compound & symmetry & experiment & functional & result \\
\hline
Au$_{6}$RhTi$_{2}$ & C2/m & - & DFT-r2SCAN & energy above hull 53 meV/atom; cohesive energy 4.27 eV/atom; states at Fermi level 0.47 per eV per atom; unenhanced Sommerfeld coefficient 10.08 mJ/(mol K²); density 15.38 g/cm³; formation energy with spin-orbit coupling -0.365 eV/atom \\
CuMg$_{2}$Ca & P4/nmm & - & DFT-r2SCAN & energy above hull 72 meV/atom; cohesive energy 2.41 eV/atom; states at Fermi level 0.53 per eV per atom; unenhanced Sommerfeld coefficient 4.96 mJ/(mol K²); density 2.71 g/cm³ \\
Ga$_{2}$Au$_{8}$Mn & P$\bar{1}$ & - & DFT-r2SCAN & energy above hull 32 meV/atom; cohesive energy 3.44 eV/atom; states at Fermi level 0.26 per eV per atom; unenhanced Sommerfeld coefficient 6.8 mJ/(mol K²); density 15.22 g/cm³; formation energy with spin-orbit coupling -0.149 eV/atom \\
cubic Laves phase Mn$_{2}$U & - & density = 12.57 g/cm³ (C15) & DFT-r2SCAN & energy above hull 121 meV/atom; cohesive energy 3.93 eV/atom; states at Fermi level 1.01 per eV per atom; unenhanced Sommerfeld coefficient 7.17 mJ/(mol K²); density 11.83 g/cm³; formation energy with spin-orbit coupling 0.018 eV/atom \\
AlVSc & Imma & - & DFT-r2SCAN & energy above hull 20 meV/atom; cohesive energy 4.43 eV/atom; states at Fermi level 0.76 per eV per atom; unenhanced Sommerfeld coefficient 5.37 mJ/(mol K²); density 3.75 g/cm³ \\
Ni$_{9}$Mn$_{2}$Nb & P4/mmm & - & DFT-r2SCAN & energy above hull 15 meV/atom; cohesive energy 4.78 eV/atom; states at Fermi level 0.52 per eV per atom; unenhanced Sommerfeld coefficient 14.8 mJ/(mol K²); density 8.78 g/cm³ \\
Zn$_{11}$PdHf & C2/m & - & DFT-r2SCAN & energy above hull 31 meV/atom; cohesive energy 2.24 eV/atom; states at Fermi level 0.25 per eV per atom; unenhanced Sommerfeld coefficient 7.5 mJ/(mol K²); density 8.77 g/cm³; formation energy with spin-orbit coupling -0.190 eV/atom \\
Sc2Po3 & C2/m & - & r2SCAN+rVV10 & energy above hull 0.0 meV/atom; cohesive energy 4.26 eV/atom; states at Fermi level 0.02 per eV per atom; unenhanced Sommerfeld coefficient 0.25 mJ/(mol K²); density 7.47 g/cm³; formation energy with spin-orbit coupling -1.001 eV/atom \\
Sc$_{6}$As$_{2}$S & C2/m & - & DFT-r2SCAN & energy above hull 3 meV/atom; cohesive energy 4.86 eV/atom; states at Fermi level 0.61 per eV per atom; unenhanced Sommerfeld coefficient 12.96 mJ/(mol K²); density 4.10 g/cm³ \\
YLaB$_{12}$ & P4/mmm & - & DFT-r2SCAN & energy above hull 8 meV/atom; cohesive energy 6.43 eV/atom; states at Fermi level 0.11 per eV per atom; unenhanced Sommerfeld coefficient 3.6 mJ/(mol K²); density 4.24 g/cm³ \\
GaV$_{5}$B$_{2}$ & I4/mcm & - & DFT-r2SCAN & energy above hull 46 meV/atom; cohesive energy 5.38 eV/atom; states at Fermi level 0.48 per eV per atom; unenhanced Sommerfeld coefficient 9.04 mJ/(mol K²); density 6.29 g/cm³ \\
AgSc$_{4}$ & I4/mmm & - & DFT-r2SCAN & energy above hull 50 meV/atom; cohesive energy 3.86 eV/atom; states at Fermi level 0.81 per eV per atom; unenhanced Sommerfeld coefficient 9.60 mJ/(mol K²); density 4.11 g/cm³ \\